According to r²SCAN, Ca3Ni8Pd (R-3m) has a slope of ln(magnetic moment) vs. ln(volume) of 1.25 and an incompressibility K of 114 GPa.
According to r²SCAN, TiSnS4 (P-4m2) (2 + 2 superlattice) has an E_form of -1.0 eV per atom.